According to PBEsol, TaW2B4 (space group Immm) has a conventional cell volume (14 atoms) of 136.1 Å³.